According to HSE, the (110) SnGeO$_{4}$ surface (space group Cmmm) (O termination above Ge, from the bulk band edges) has a surface electron affinity of 6.0 eV. According to HSE, the (112) surface of Ti-Pt-Ga-Bi compound Ti$_{2}$Pt$_{2}$GaBi (space group I$\bar{4}$2d) (Ti termination above Ti and Pt, from the bulk band edges) has a surface electron affinity of 3.0 eV. According to r2SCAN+rVV10, the (201) surface of strontium bismuth oxide SrBi$_{2}$O$_{4}$ (space group C2/m) (Bi termination above O, from the bulk band edges) has a surface electron affinity of 1.7 eV. At the r²SCAN level, the (10$\bar{1}$) double perovskite lanthanum magnesium titanate surface (O termination above O and O, from the bulk band edges) shows a surface electron affinity of 2.6 eV. At the HSE level, the (10$\bar{1}$4) surface of thallium praseodymium telluride TlPrTe$_{2}$ (space group R$\bar{3}$m) (Te termination above TlPr, from the bulk band edges) (remark: 4f levels left out) shows a surface electron affinity of 3.2 eV. At the r2SCAN+D3(BJ)-ATM level, the (110) surface of potassium vanadium chloride KVCl$_{6}$ (space group F$\bar{4}$3m) (6.8 Å film) shows a surface electron affinity of 6.4 eV. At the HSE level, the (100) Al$_{2}$SeS$_{2}$ surface (space group I4$_{1}$md) (Al termination above half a layer of S and Al$_{2}$Se$_{2}$S$_{2}$, from the bulk band edges) shows a surface electron affinity of 2.8 eV. According to HSE, the (10-10) surface of K6CoS4 (space group P63mc) (ending in K over 2 K, from the bulk band edges) has a surface electron affinity of 0.2 eV. According to r²SCAN, the (30$\bar{1}$) Cu$_{2}$MgSiSe$_{2}$S$_{2}$ surface (space group C2) (CuSeS termination above MgSi, from the bulk band edges) has a surface electron affinity of 3.8 eV. According to WC, the (001) surface of strontium silver tantalum sulfide SrAgTaS$_{4}$ (space group P2$_{1}$/m) (7.7 Å film) has a surface electron affinity of 3.5 eV. At the HSE level, the (100) surface of Y2MgSe4 (space group Fd-3m) (ending in half a plane of Mg over Y2Se4, from the bulk band edges) shows a surface electron affinity of 3.8 eV. According to r²SCAN, the (101) tetragonal silver gallium sulfide surface (Ag termination above S, from the bulk band edges) has a surface electron affinity of 4.2 eV. At the HSE level, the (011) surface of barium indium selenide BaIn$_{2}$Se$_{4}$ (space group Fddd) (4 Se termination above In, from the bulk band edges) shows a surface electron affinity of 3.8 eV. At the HSE level, the (10$\bar{1}$1) Na$_{2}$GeTeO$_{6}$ surface (space group P$\bar{3}$1c) (O termination above Na, from the bulk band edges) shows a surface electron affinity of 3.2 eV. At the r²SCAN level, the (010) La$_{5}$Si$_{2}$BO$_{13}$ surface (space group Pm) (half a layer of La termination above 2 O, from the bulk band edges) shows a surface electron affinity of -0.4 eV. At the AM05 level, the (100) cesium tetrabromogallate surface (space group Pnma) (12.2 Å film) shows a surface electron affinity of 3.2 eV. According to HISS+SOC, the (010) surface of rubidium gold oxide Rb$_{4}$Au$_{2}$O (space group C2/m) (6.5 Å film) has a surface electron affinity of 1.6 eV. According to r²SCAN, the (001) surface of Y2Ge2O7 (space group P43212) (ending in half a plane of Y2Ge2O2 over O, from the bulk band edges) has a surface electron affinity of 1.8 eV. According to r2SCAN+rVV10, the (110) surface of Ag2HgGeTe3S (space group Cm) (ending in half a plane of Te over Hg, from the bulk band edges) has a surface electron affinity of 4.7 eV. At the r²SCAN level, the (100) tristrontium silicate surface (space group P4/ncc) (Sr termination above O, from the bulk band edges) shows a surface electron affinity of -0.9 eV. According to rMS-RPBEl, the (010) surface of mercury tin sulfide HgSnS (space group P2$_{1}$/m) (6.0 Å film) (remark: doubtful) has a surface electron affinity of 3.8 eV. At the HSE level, the (100) lanthanum calcium borate surface (space group C2) (B termination above O, from the bulk band edges) shows a surface electron affinity of 0.3 eV. According to r2SCAN+rVV10, the (010) C$_{8}$H$_{8}$Cu$_{2}$N$_{8}$ surface (space group P2$_{1}$/c) (Cu termination above N, from the bulk band edges) has a surface electron affinity of 2.9 eV. At the r²SCAN level, the (01$\bar{1}$2) surface of calcium bismuth palladium oxide CaBi$_{2}$PdO$_{6}$ (space group R3) (2 O termination above Ca, from the bulk band edges) shows a surface electron affinity of 2.7 eV. At the r²SCAN level, the (111) surface of magnesium zinc oxide Mg$_{3}$ZnO$_{4}$ (space group P4/mmm) (ZnO termination above MgO, from the bulk band edges) shows a surface electron affinity of 1.6 eV. At the r²SCAN level, the (001) surface of strontium aluminum niobium oxide SrAlNbO$_{5}$ (space group C2/c) (half a layer of SrAlO termination above O, from the bulk band edges) shows a surface electron affinity of 2.8 eV. According to HSE, the (101) surface of calcium lanthanum oxide CaLa$_{2}$O$_{4}$ (space group Pnma) (LaO termination above Ca, from the bulk band edges) has a surface electron affinity of 0.8 eV. According to SG4, the (010) surface of calcium lanthanum zirconium oxide CaLa$_{2}$ZrO$_{6}$ (space group P2$_{1}$/c) (9.0 Å film) has a surface electron affinity of 1.8 eV. According to HSE, the (110) surface of titanium tin oxide Ti$_{3}$Sn$_{2}$O$_{10}$ (space group Cmm2) (5 O termination above Ti$_{4}$Sn, from the bulk band edges) has a surface electron affinity of 5.2 eV. According to HSE, the (210) cubic perovskite calcium titanate surface (TiO$_{2}$ termination above CaO, from the bulk band edges) has a surface electron affinity of 3.2 eV. At the LAK level, the (001) surface of LuAlO3 (space group Pnma) (10.2 Å film) shows a surface electron affinity of 2.7 eV. At the r²SCAN level, the (101) Ba$_{2}$Zn$_{3}$As$_{2}$O$_{2}$ surface (space group I4/mmm) (ZnO termination above As, from the bulk band edges) shows a surface electron affinity of 3.7 eV.